{"formula": "MnCoPt6", "sg": "No. 12", "xc": "r²SCAN", "orbital-resolved DOS at EF for Mn 3d (eV⁻¹ per Mn atom)": 0.23, "orbital-resolved DOS at EF for Co 3d (eV⁻¹ per Co atom)": 0.58, "orbital-resolved DOS at EF for Pt 5d (eV⁻¹ per Pt atom)": 0.93}
{"formula": "Zr2CBi", "sg": "No. 194", "xc": "r²SCAN", "orbital-resolved DOS at EF for Zr 4d (eV⁻¹ per Zr atom)": 0.57, "orbital-resolved DOS at EF for C 2p (eV⁻¹ per C atom)": 0.066, "orbital-resolved DOS at EF for Bi 6s (eV⁻¹ per Bi atom)": 0.017, "orbital-resolved DOS at EF for Bi 6p (eV⁻¹ per Bi atom)": 0.52}
{"formula": "BaTiSe2S", "sg": "No. 123", "xc": "r²SCAN+rVV10", "orbital-resolved DOS at EF for Ba 5d (eV⁻¹ per Ba atom)": 0.026, "orbital-resolved DOS at EF for Ti 3d (eV⁻¹ per Ti atom)": 0.39, "orbital-resolved DOS at EF for Se 4p (eV⁻¹ per Se atom)": 0.21, "orbital-resolved DOS at EF for S 3p (eV⁻¹ per S atom)": 0.21}
{"formula": "ZrVAs", "sg": "No. 139", "xc": "r²SCAN", "orbital-resolved DOS at EF for Zr 4d (eV⁻¹ per Zr atom)": 0.68, "orbital-resolved DOS at EF for V 3d (eV⁻¹ per V atom)": 0.68, "orbital-resolved DOS at EF for As 4s (eV⁻¹ per As atom)": 0.008, "orbital-resolved DOS at EF for As 4p (eV⁻¹ per As atom)": 0.091}
{"formula": "CaPdCuGe2", "sg": "I-4m2", "xc": "r²SCAN", "orbital-resolved DOS at EF for Ca 3d (eV⁻¹ per Ca atom)": 0.37, "orbital-resolved DOS at EF for Pd 4d (eV⁻¹ per Pd atom)": 0.34, "orbital-resolved DOS at EF for Cu 3d (eV⁻¹ per Cu atom)": 0.17, "orbital-resolved DOS at EF for Ge 4s (eV⁻¹ per Ge atom)": 0.048, "orbital-resolved DOS at EF for Ge 4p (eV⁻¹ per Ge atom)": 0.49}
{"formula": "SrAu2Zn2In", "sg": "P-3m1", "xc": "r²SCAN", "orbital-resolved DOS at EF for Sr 4d (eV⁻¹ per Sr atom)": 0.52, "orbital-resolved DOS at EF for Au 5d (eV⁻¹ per Au atom)": 0.063, "orbital-resolved DOS at EF for Zn 3d (eV⁻¹ per Zn atom)": 0.007, "orbital-resolved DOS at EF for In 5s (eV⁻¹ per In atom)": 0.043, "orbital-resolved DOS at EF for In 5p (eV⁻¹ per In atom)": 0.57}
{"formula": "Li5Au2Tl", "sg": "I4/mmm", "xc": "r²SCAN", "orbital-resolved DOS at EF for Au 5d (eV⁻¹ per Au atom)": 0.056, "orbital-resolved DOS at EF for Tl 6s (eV⁻¹ per Tl atom)": 0.057, "orbital-resolved DOS at EF for Tl 6p (eV⁻¹ per Tl atom)": 1.29}
{"formula": "PaTcO5", "sg": "No. 15", "xc": "r²SCAN", "orbital-resolved DOS at EF for Pa 6d (eV⁻¹ per Pa atom)": 0.059, "orbital-resolved DOS at EF for Pa 5f (eV⁻¹ per Pa atom)": 0.13, "orbital-resolved DOS at EF for Tc 4d (eV⁻¹ per Tc atom)": 1.05, "orbital-resolved DOS at EF for O 2p (eV⁻¹ per O atom)": 0.15}
{"formula": "La6PtSe2S3", "sg": "No. 12", "xc": "r²SCAN+rVV10", "orbital-resolved DOS at EF for La 5d (eV⁻¹ per La atom)": 0.66, "orbital-resolved DOS at EF for La 4f (eV⁻¹ per La atom)": 0.11, "orbital-resolved DOS at EF for Pt 5d (eV⁻¹ per Pt atom)": 0.11, "orbital-resolved DOS at EF for Se 4p (eV⁻¹ per Se atom)": 0.050, "orbital-resolved DOS at EF for S 3p (eV⁻¹ per S atom)": 0.059}
{"formula": "Er5Sb3", "sg": "No. 62", "xc": "r²SCAN+rVV10", "orbital-resolved DOS at EF for Er 5d (eV⁻¹ per Er atom)": 0.88, "orbital-resolved DOS at EF for Sb 5s (eV⁻¹ per Sb atom)": 0.008, "orbital-resolved DOS at EF for Sb 5p (eV⁻¹ per Sb atom)": 0.083}
{"formula": "Y4Ge7", "sg": "No. 20", "xc": "r²SCAN", "orbital-resolved DOS at EF for Y 4d (eV⁻¹ per Y atom)": 0.42, "orbital-resolved DOS at EF for Ge 4s (eV⁻¹ per Ge atom)": 0.042, "orbital-resolved DOS at EF for Ge 4p (eV⁻¹ per Ge atom)": 0.15}
{"formula": "CaCu4Al2", "sg": "No. 139", "xc": "r²SCAN", "orbital-resolved DOS at EF for Ca 3d (eV⁻¹ per Ca atom)": 0.39, "orbital-resolved DOS at EF for Cu 3d (eV⁻¹ per Cu atom)": 0.076, "orbital-resolved DOS at EF for Al 3p (eV⁻¹ per Al atom)": 0.35}
{"formula": "Nb2Ga5", "sg": "No. 127", "xc": "r²SCAN", "orbital-resolved DOS at EF for Nb 4d (eV⁻¹ per Nb atom)": 0.65, "orbital-resolved DOS at EF for Ga 4s (eV⁻¹ per Ga atom)": 0.033, "orbital-resolved DOS at EF for Ga 4p (eV⁻¹ per Ga atom)": 0.21}
{"formula": "Ba6Rh2Pt", "sg": "No. 162", "xc": "r²SCAN", "orbital-resolved DOS at EF for Ba 5d (eV⁻¹ per Ba atom)": 0.47, "orbital-resolved DOS at EF for Rh 4d (eV⁻¹ per Rh atom)": 0.11, "orbital-resolved DOS at EF for Pt 5d (eV⁻¹ per Pt atom)": 0.052}
{"formula": "YSc7", "sg": "Fm-3m", "xc": "r²SCAN", "orbital-resolved DOS at EF for Y 4d (eV⁻¹ per Y atom)": 0.92, "orbital-resolved DOS at EF for Sc 3d (eV⁻¹ per Sc atom)": 0.91}
{"formula": "Ba7Pd2Ag2", "sg": "No. 44", "xc": "r²SCAN", "orbital-resolved DOS at EF for Ba 5d (eV⁻¹ per Ba atom)": 0.87, "orbital-resolved DOS at EF for Pd 4d (eV⁻¹ per Pd atom)": 0.086, "orbital-resolved DOS at EF for Ag 4d (eV⁻¹ per Ag atom)": 0.028}